Computed values

* Sr2LaMn2O7 (space group I4mm): r²SCAN+U saturation magnetic polarisation J_s 0.54 T, spin polarization P at the Fermi energy 100 %
* Cr2MoSiO6 (space group P1): r²SCAN+U saturation magnetic polarisation J_s 0.47 T
* Ag2Cr3NbS8 (space group C2): r²SCAN saturation magnetic polarisation J_s 0.39 T
* Co3Ni5 (space group P2/m): r²SCAN saturation magnetic polarisation J_s 1.26 T, spin polarization P at the Fermi energy -69 %
* BaF6Sc (space group R-3m): r²SCAN saturation magnetic polarisation J_s 0.097 T, spin polarization P at the Fermi energy -100 %
* BaCrN4Pu2 (space group Cmcm): r²SCAN saturation magnetic polarisation J_s 1.10 T, spin polarization P at the Fermi energy 97 %
* Y5Mg24 (space group I-43m): r²SCAN saturation magnetic polarisation J_s 0.008 T, spin polarization P at the Fermi energy 11 %
* K3Ce2PuSe6 (space group C2/m): r²SCAN+rVV10 saturation magnetic polarisation J_s 0.22 T
* FeMn6N2Sn (space group P4/mmm): r²SCAN saturation magnetic polarisation J_s 1.56 T, spin polarization P at the Fermi energy -6 %
* AlGa3Sc4 (space group Pmm2): r²SCAN saturation magnetic polarisation J_s 0.052 T, spin polarization P at the Fermi energy 15 %
* Cl8Fe2SrTl (space group C2/m): r²SCAN+U+rVV10 saturation magnetic polarisation J_s 0.30 T, spin polarization P at the Fermi energy -100 %
* FeV3 (space group P4/mmm): r²SCAN saturation magnetic polarisation J_s 0.040 T, spin polarization P at the Fermi energy 23 %